Computed values

Cs2Pt3Ge4 (I4/mmm) by r2SCAN+rVV10 -> crystallographic density Dx 8.78 g/cm^3, cohesive energy per atom 4.36 eV atom⁻¹, electronic density of states at the Fermi level N(EF) 0.465 per eV per atom
Ba₂FeO₄ (P2₁/c, no. 14) by r2SCAN+U -> √⟨u_a²⟩ of O at 298 K 0.120 Å, rms displacement of O along the b axis at 298 K 0.114 Å, root-mean-square displacement of oxygen along the c axis at 298 K 0.127 Å
Li₂GeSeS₂ (Cmc2₁, no. 36) by r2SCAN -> modulus of the sulfur nuclear quadrupole coupling e²Qq/h 28.5 MHz, highest nuclear quadrupole resonance frequency of sulfur 14.3 MHz
zinc-blende AlAs (F-43m), C on As's site next to O on As's site by HSE06 -> trap level Et − Ev (0/2-) 1.83 eV, trap depth Ec − Et (0/2-) 0.26 eV
Ca₂MnTiO₆ (P2₁/c, no. 14) by r2SCAN+U -> per-axis rms displacement of Ca atoms from equilibrium at 0 K 0.048 Å, per-axis rms displacement of Mn atoms from equilibrium at 0 K 0.033 Å, per-axis rms displacement of Ti atoms from equilibrium at 0 K 0.038 Å, per-axis rms displacement of O atoms from equilibrium at 0 K 0.055 Å
BaSrSn (F4̄3m, no. 216) by GLLB-SC -> hole effective mass (harmonic mean over directions) 0.653 m_0
RbGeSbBr6 (P312) by HLE16 -> calculated E_gap 3.06 eV
Na6MgS4 (P63mc), S vacancy, site 2b at 1/3 2/3 0.06 by r2SCAN with HSE06 band edges (remark: further charges may be stable) -> emission FWHM at room temperature for hole capture in charge state +1 0.54 eV
Na2GaBS4 (I-4) by r2SCAN -> Vzz(Ga) 3.72 ×10²¹ V/m², asymmetry parameter of the electric field gradient at Ga 0.00, modulus of the gallium nuclear quadrupole coupling e²Qq/h 15.4 MHz, highest nuclear quadrupole resonance frequency of gallium 7.69 MHz, Vzz(B) 0.21 ×10²¹ V/m², asymmetry parameter of the electric field gradient at B 0.00
CrB contact to SiGe (100) by r2SCAN with HSE06 band edges (remark: this method failed its lab check) -> barrier height ΦBn 0.68 eV, barrier height ΦBp 0.36 eV
pakhomovskyite (Co₃(PO₄)₂·8H₂O) by r2SCAN+U+rVV10 -> bulk modulus B0 54 GPa
Mo₂Mn₄Ga₃C₃ (C2/c, no. 15) by r2SCAN -> Vzz(Mo) -2.17 ×10²¹ V/m², asymmetry parameter of the electric field gradient at Mo 0.90, modulus of the molybdenum nuclear quadrupole coupling e²Qq/h 1.16 MHz, highest nuclear quadrupole resonance frequency of molybdenum 0.311 MHz
Y5Ga2Sn (I4/mcm) by r2SCAN -> total spin mag. moment incl. SO coupling 0.78 μB per formula unit
orthorhombic LaGaO₃ (Pnma, no. 62), magnesium-for-gallium substitution (MgGa) by r2SCAN with HSE06 band edges -> trap level Et − Ev (0/-) 0.66 eV, trap depth Ec − Et (0/-) 4.75 eV
Ta2NiP (P21/m) by r2SCAN -> single-crystal elastic constant C11 420 GPa, single-crystal elastic constant C12 173 GPa, single-crystal elastic constant C13 161 GPa, single-crystal elastic constant C22 418 GPa, single-crystal elastic constant C23 183 GPa, single-crystal elastic constant C33 370 GPa
CsPb₂VBr₈ (P1̄, no. 2) by r2SCAN+U+rVV10 -> Vzz(Cs) -3.07 ×10²¹ V/m², asymmetry parameter of the electric field gradient at Cs 0.91, modulus of the cesium nuclear quadrupole coupling e²Qq/h 0.255 MHz, highest nuclear quadrupole resonance frequency of cesium 0.050 MHz, Vzz(Pb) -9.24 ×10²¹ V/m², asymmetry parameter of the electric field gradient at Pb 0.33
In2ScAlO6 (R-3) by PET-OMat-S (machine-learned potential) -> C44 67.49 GPa, Poisson's ratio (Hill) 0.262, polycrystalline longitudinal sound velocity 6.649 km s⁻¹, transverse wave speed cT in a polycrystalline solid 3.777 km s⁻¹, elastic-constant Debye temperature TD 552.8 K
BaIrGa (P4/nmm, no. 129) by r2SCAN+rVV10 -> density of electronic states at εF 0.090 per eV per atom
NbCo₆Ga₅ (Cmmm, no. 65) by r2SCAN -> single-crystal elastic constant C11 315 GPa, single-crystal elastic constant C12 80.9 GPa, single-crystal elastic constant C13 139 GPa, single-crystal elastic constant C22 303 GPa, single-crystal elastic constant C23 133 GPa, single-crystal elastic constant C33 295 GPa
BaNa₂GeSSe₃ (Cm, no. 8), ε_biax = +1% in the (001) plane by PBEsol -> electron effective mass m* 0.46 m_0
Ba(ClO₃)₂·H₂O (C2/c, no. 15), p-type transport by r2SCAN+SOC (remark: The holes are so heavy that they may hop rather than move in bands, which the calculation assumes) -> thermopower at room temperature for a doping level of 1e+18 cm⁻³ 764 uV/K, thermopower at room temperature for a doping level of 1e+19 cm⁻³ 566 uV/K, thermopower at room temperature for a doping level of 1e+20 cm⁻³ 367 uV/K, thermopower at room temperature for a doping level of 1e+21 cm⁻³ 168 uV/K
MgRh₃Ir₂ (C2/m, no. 12) by r2SCAN -> density of electronic states at εF 0.93 per eV per atom
SrAu₁₀In₂ (Fmmm, no. 69) by r2SCAN -> L* value 89, redness (a*) -3, b* (CIELAB color) 11, colour coordinate C* (CIELAB) 11
Bi₂Sn₄Se₇ (C2/m, no. 12) by r2SCAN+rVV10 (remark: may be too low, without LO-TO splitting) -> phonon cut-off frequency ν_max 169 cm-1
Hf₄C₂As (Cmcm, no. 63) by r2SCAN -> Vzz(C) -0.66 ×10²¹ V/m², asymmetry parameter of the electric field gradient at C 0.17, Vzz(As) -9.32 ×10²¹ V/m², asymmetry parameter of the electric field gradient at As 0.76, modulus of the arsenic nuclear quadrupole coupling e²Qq/h 70.1 MHz, highest nuclear quadrupole resonance frequency of arsenic 38.3 MHz
SbAsS₃ (P2₁/c, no. 14) by r2SCAN+rVV10 -> elastic shear modulus 14 GPa, tensile modulus 33 GPa
Cd₄Hg₂S₃TeSe₂ (Cm, no. 8) by r2SCAN -> mean Te–neighbor distance (4 nearest neighbors) 2.791 Å, mean Se–neighbor distance (4 nearest neighbors) 2.662 Å
Ti₁₂Zn₃Sb (Pmmm, no. 47) by r2SCAN -> Ti 3d PDOS per atom integrated over occupied states 3.1, normalized first moment of the occupied Ti 3d projected density of states about EF -1.22 eV, Zn 3d PDOS per atom integrated over occupied states 9.9, normalized first moment of the occupied Zn 3d projected density of states about EF -7.12 eV, Sb 5s PDOS per atom integrated over occupied states 1.5, normalized first moment of the occupied Sb 5s projected density of states about EF -10.84 eV
CoRuAs6 (C2/m), 99Ru Mössbauer spectrum by r2SCAN -> Ru Mössbauer isomer shift with respect to ruthenium metal -0.33 mm/s, eQV_zz(Ru) 0.55 mm/s, Vzz(Ru) 7.13 ×10²¹ V/m², asymmetry parameter of the electric field gradient at Ru 0.25
BaAl₄O₇ (Pnma, no. 62) by r2SCAN -> shortest Al–O bond length 1.73 Å, shortest Ba–O bond length 2.88 Å
Sr₃Pd₄Sb₄ (Pmmm, no. 47) by r2SCAN+rVV10 -> mean imaginary dielectric constant ε₂ due to interband transitions at wavelengths of 800 to 2500 nm 17
AgMgIn₂Te₄ (Fmm2, no. 42) by r2SCAN+rVV10 -> L* value 58, redness (a*) 1, b* (CIELAB color) -2, colour coordinate C* (CIELAB) 2